First-principles data

According to vdW-DF3-opt2, LaPtAlGe [Cmcm, orthorhombic] (remark: doubtful: it includes the strain energy of another functional's geometry) has an E_form of -1.0 eV per atom.

At the r²SCAN level, PuRhH5 [Immm, orthorhombic] shows a site-projected magnetic moment of Pu of 4.52 Bohr magnetons and a site-projected magnetic moment of Rh of 0.03 Bohr magnetons.

According to r²SCAN, CuZnSi [P6_3/mmc, hexagonal] has a magnetization M of 0.0 μB per atom.

According to PBEsol+DMFT at 600 K with a fixed double counting, paramagnetic, V3Ni2Si [Fd-3m, cubic] (double counting: fixed, bands: pbesol, kelvin: 600) has a DMFT bandgap Eg in the PM phase of 0.0 eV, a DMFT mass enhancement of 1.69, a Sommerfeld coefficient γ per formula unit from DMFT of 45.1 mJ/(mol K²), a maximum single-axis long-lived local moment of the paramagnetic phase from DMFT of 0.76 Bohr magnetons and a maximum root-mean-square z component of the instantaneous local moment in DMFT of 2.06 Bohr magnetons.

According to r²SCAN+rVV10, C11H14N2O [C2/c, monoclinic] has a distance to the convex hull of 181 meV atom⁻¹, a cohesive energy of the solid of 4.75 eV per atom and a calculated density of 1.27 g/cc.

According to r²SCAN and PBEsol+U, stannite-type Cu2CoSiS4 has a max. thickness-shear k² of 0.7 %, a largest thin-film piezoelectric coefficient e31,f of 0.20 C m⁻² and a maximum piezoelectric energy-harvesting figure of merit (FOM) of 0.4 GPa.

At the r²SCAN level, Sr2Rh2Zn [Immm] shows a density of electronic states at εF of 0.41 per eV per atom.

According to HSE12, BaZnSe2 [P4_2/m, tetragonal] has a computed width of the largest electronic gap close to EF of 3.192 eV and a computed ε(lowest unoccupied) − ε(highest occupied) of 3.192 eV.

At the r²SCAN level, alpha-diterbium trisulfide (remark: 4f levels left out) shows a distance to the convex hull of 0.0 meV atom⁻¹ and a calculated density of 6.31 g/cc. Experiment gives Tb2S3 (Pnma) a density of 6.35 g/cm³ (orthorhombic).

According to r²SCAN, a (110) slab of zircon-type yttrium orthoarsenate (terminated by 2 O over YAs) has a change in distance of the outermost O atoms from the slab midplane on relaxation of 0.05 Å.

At the r²SCAN level, Sr2Cu4InSn3 [P-4m2, tetragonal] shows an unscreened free-electron (Drude) plasma energy of 5.39 eV, a smallest principal Drude plasma energy ħω_p of 4.94 eV, an energy of the lowest-lying plasmon of 12.27 eV, a plasmonic FOM (−Re ε/Im ε) at 633 nm of 0.58, an opaque-surface solar absorptance α_sol of 37 % and a visible transmittance T_vis at a film thickness of 10 nm of 41 %.

At the GGA-PBEsol level, the (11-20) surface of MnRhAs [P63mc] (8.1 Å film) shows a magnetization M of 1.2 μB per atom.